Simulation summary

We ran r²SCAN on NiCu2Zn in Pmm2 and found that its shear modulus of elasticity is 64.3 GPa, its Young's modulus is 171 GPa, its Poisson ratio (ν) is 0.33, its mass density is 9.03 g/cm3, its bulk modulus (K) is 165 GPa and its Ranganathan–Ostoja-Starzewski anisotropy index is 1.6.
When the (111) surface plane of podlesnoite (BaCa$_2$(CO$_3$)$_2$F$_2$) (O-terminated, with O and CaC beneath) is calculated with r²SCAN, the calculated surface bandgap E$_g$ is 5.06 eV.
When BaAg3Sb2 in C2/m is calculated with r²SCAN+rVV10, the unscreened free-carrier plasma energy ħω_p is 2.48 eV, the minimum unscreened plasma energy over polarizations is 1.28 eV, the lowest plasmon excitation energy is 11.26 eV, the fraction of incident sunlight absorbed by an opaque specimen is 56 %, the light transmittance τ$_v$ of a 10 nm layer is 27 % and the width of the hyperbolic frequency range is 0.00 eV.
When Tb$_2$CTe in No. 194 is calculated with r²SCAN, the atomic volume is 22.7 Å³/atom.
We ran r²SCAN with HSE06 band edges on Nd substituting for In in Cu₂InAlSe₄ in I-42m (growth conditions giving the lowest defect formation energy) and found that its defect formation energy at mid-gap is 1.04 eV.
When a (111)-oriented C15 LaIr$_2$ surface (Ir-terminated, with La beneath and, on the other side, La-terminated, with 3 Ir beneath) is calculated with r²SCAN, the mean surface excess energy per unit area is 1.78 J/m2 and the directionally averaged mean tensile surface stress f is 3.5 N/m.
When Al$_2$NiSi in No. 194 (at the lattice parameters of Mg$_2$NiSi) is calculated with LDA, the DOS near E$_F$ (about ±0.2 eV) is 0.650 states/eV per atom.
When Rb3Na2SiP3 in Pnma is calculated with LAK, the atomic volume is 29.7 Å³/atom.
When PbZrO$_4$ in No. 88 is calculated with HSE06, the calculated band gap is 2.97 eV.
We ran r²SCAN on La$_2$MnIn$_8$ in No. 123 (remark: metallic, and in good metals electrons carry most of the heat) and found that its bulk modulus divided by modulus of rigidity is 1.71, its longitudinal acoustic velocity is 3.63 km/s, its transverse sound velocity is 2.08 km/s, its average speed of sound is 2.31 km/s, its Debye temperature θ$_D$ is 232 K and its κ$_{ph}$,min is 0.49 W m⁻¹ K⁻¹.
When PdAl$_4$Si in No. 141 is calculated with r²SCAN, the E$_{form}$ is -0.33 eV atom⁻¹.
We ran MACE-MPA-0 (machine-learned potential) on Al$_4$B$_3$P$_3$As$_4$ in No. 160 (uniaxial strain ∥ [0001]: +1.5%, transverse dimensions constant) and found that its strain energy E$_s$ is 2.037 meV/atom and its stress along the uniaxial loading direction (positive for tension) is 2.312 GPa.
When SnGe$_{13}$ in No. 119 is calculated with GGA-PBEsol, the bulk modulus B$_0$ is 64 GPa.
We ran r²SCAN+rVV10 shifted to the HSE06 gap on C16H11N3O2 in P-1 and found that its calculated blueshift of the absorption onset from the bandgap is 0.79 eV, its photon energy at which the direct absorption coefficient reaches 10 μm⁻¹ is 3.22 eV, its linear absorption coefficient (direct transitions, 589 nm) is 0.43 per μm and its photovoltaic efficiency limit of a 0.5 μm film from direct optical transitions is 9.2 %.
We ran r²SCAN on Hf$_3$Zr$_4$TaN$_8$ in No. 166 and found that its avg. Bader charge (Hf) is 2.12 e, its avg. Bader charge (Zr) is 1.89 e, its avg. Bader charge (Ta) is 1.99 e and its avg. Bader charge (N) is -1.99 e.
When VCrAlC in No. 186 is calculated with r²SCAN, the vanadium 3d density of states at the Fermi energy per eV per vanadium atom is 0.87, the chromium 3d density of states at the Fermi energy per eV per chromium atom is 0.92, the aluminum 3p density of states at the Fermi energy per eV per aluminum atom is 0.097 and the carbon 2p density of states at the Fermi energy per eV per carbon atom is 0.064.